Q: What does DFT-HSE06 give for ordered Ge<sub>0.5</sub>SiSn<sub>0.5</sub>PbC<sub>2</sub> [P1]?
A: The longest center-to-vertex distance in the Sn coordination polyhedron is 2.262 angstrom.